r2SCAN meta-GGA predicts that V₃Na₂S₆Te (P-62m, #189) has a volume of the unit cell (12 atoms) of 226.2 Å³.
GAM gives Y₃CuAl₃Ge₂ (yttrium copper aluminum germanide) (P-62m, #189) a volume of the unit cell (Z = 1) of 174.0 Å³ and a volume per atom of 19.33 Å³.
PBE+D3(BJ) predicts that MgZnO2 (P3m1) has a volume of the unit cell of 47.95 Å³ and a number of formula units Z of 1.
r2SCAN+rVV10 predicts that ZnB₂C₈N₈ (P-3m1, #164) has a volume of the unit cell of 283.5 Å³ and a number of atoms in the cell of 19.
r2SCAN meta-GGA gives Rb2GeCl3Br (Fmm2) a volume of the unit cell (Z = 4) of 916.3 Å³ and a volume per atom of 32.72 Å³.
GGA-PBEsol predicts that intermetallic Fe₃Co₃Pt₂ (P4mm, #99) has a volume of the unit cell of 96.04 Å³ and a number of formula units Z of 1.
r2SCAN meta-GGA gives EuF₂ (europium fluoride) (P-62m, #189) a volume of the unit cell of 131.1 Å³ and a number of formula units Z of 3.
r2SCAN meta-GGA predicts that CaRuFeP₂ (calcium ruthenium iron phosphide) (I-4m2, #119) has a volume of the unit cell of 153.5 Å³, a number of formula units Z of 2 and a volume per atom of 15.35 Å³.